{"compound": "CuPS3", "space_group": "C2/m, no. 12", "method": "r2SCAN+rVV10", "energy above the convex hull [meV/atom]": 58, "E_coh per atom [eV per atom]": 3.63, "DOS at E_F [per eV per atom]": 0.34, "Sommerfeld parameter γ from the bare DOS at E_F [mJ/(mol K²)]": 4.05, "density [g/cm3]": 3.35}